When Y3Pt4Si6 (No. 11) is calculated with r²SCAN, the energy above hull is 0.0 meV/atom, the cohesive energy is 5.95 eV/atom, the states at Fermi level is 0.33 per eV per atom, the unenhanced Sommerfeld coefficient is 10.1 mJ/(mol K²), the density is 8.80 g/cm³ and the formation energy with spin-orbit coupling is -1.098 eV/atom.
When ZrTaAl4 (No. 216) is calculated with r²SCAN, the energy above hull is 69 meV/atom, the cohesive energy is 5.08 eV/atom, the states at Fermi level is 0.37 per eV per atom, the unenhanced Sommerfeld coefficient is 5.28 mJ/(mol K²), the density is 6.37 g/cm³ and the formation energy with spin-orbit coupling is -0.410 eV/atom.
When the (10-11) surface plane of hexagonal close-packed nickel (Ni) (5.6-Å-thick slab) is calculated with PBEsol+DMFT, the electronic heat capacity coefficient γ is 35.69 mJ/(mol K²).
We ran GGA-PBEsol on chalcopyrite MgSiSb2 and found that its lowest optical phonon at the zone centre (negative if imaginary) is 42.89 cm⁻¹, its mean linear thermal expansion coefficient at 300 K is 2.402 10⁻⁶/K, its mean Grüneisen parameter at 300 K is 0.265, its heat capacity at constant pressure at 300 K is 91.80 J/(mol K) and its entropy at 298.15 K is 142.76 J/(mol K).
When ordered Mg0.8Cd0.2S (No. 119) is calculated with r²SCAN, the vibrational entropy (50 K) is 5.8 J/(mol K), the vibrational entropy (100 K) is 16.8 J/(mol K), the vibrational entropy (200 K) is 38.4 J/(mol K), the vibrational entropy (298 K) is 55.0 J/(mol K), the vibrational entropy (600 K) is 87.6 J/(mol K) and the vibrational entropy (1000 K) is 112.6 J/(mol K).
When Ni21InB20 (Pm-3m) is calculated with r²SCAN, the vibrational entropy (50 K) is 46 J/(mol K), the vibrational entropy (100 K) is 202 J/(mol K), the vibrational entropy (200 K) is 529 J/(mol K), the vibrational entropy (298 K) is 811 J/(mol K), the vibrational entropy (600 K) is 1424 J/(mol K) and the vibrational entropy (1000 K) is 1928 J/(mol K).
When anti-CdI2-type dititanium oxide (Ti2O) (No. 164) is calculated with PBEsol+DMFT, the electronic heat capacity coefficient γ is 2.946 mJ/(mol K²).
When VSe2 (P63mc) is calculated with PBEsol+DMFT, the electronic heat capacity coefficient γ is 14.079 mJ/(mol K²).
When SnGeSi2O8 (No. 35) is calculated with GGA-PBEsol, the lowest optical phonon at the zone centre (negative if imaginary) is 164.6 cm⁻¹, the mean electronic relative permittivity is 3.991, the mean linear thermal expansion coefficient at 300 K is 5.066 10⁻⁶/K, the mean Grüneisen parameter at 300 K is 1.231, the heat capacity at constant pressure at 300 K is 198.2 J/(mol K) and the entropy at 298.15 K is 150.1 J/(mol K).
We ran r²SCAN on Ti4Ir2In5 (No. 10) and found that its energy above hull is 33 meV/atom, its cohesive energy is 4.58 eV/atom, its states at Fermi level is 0.35 per eV per atom, its unenhanced Sommerfeld coefficient is 9.0 mJ/(mol K²), its density is 9.21 g/cm³ and its formation energy with spin-orbit coupling is -0.487 eV/atom.
We ran r²SCAN on Rb3Ag2F6 (No. 139) and found that its energy above hull is 13 meV/atom, its cohesive energy is 3.39 eV/atom, its states at Fermi level is 0.15 per eV per atom, its unenhanced Sommerfeld coefficient is 4.0 mJ/(mol K²) and its density is 4.63 g/cm³.
We ran r²SCAN on KCu4S3 (No. 123) and found that its vibrational entropy (50 K) is 47.2 J/(mol K), its vibrational entropy (100 K) is 122.4 J/(mol K), its vibrational entropy (200 K) is 232.8 J/(mol K), its vibrational entropy (298 K) is 305.6 J/(mol K), its vibrational entropy (600 K) is 440.8 J/(mol K) and its vibrational entropy (1000 K) is 542.4 J/(mol K).